Computed values

| Crystal | Space group | Theory | Result |
|---|---|---|---|
| KInO2 | R-3m | DFT-PBE | ρ_calc 5.13 g/cm3; energy above the lowest-energy combination of other phases -84 meV/atom; E_coh per atom 3.91 eV atom⁻¹ |
| Ru2Si | P-62m | DFT-PBEsol | bulk modulus K 272 GPa |
| NbS₄Ta | P2/m, #10 | optB86b-vdW | E_form -1.11 eV atom⁻¹ |
| Co₂Mg₂NiO₅ | I4/mmm, #139 | r2SCAN+U | net magnetic moment μ 0.00 μB per atom |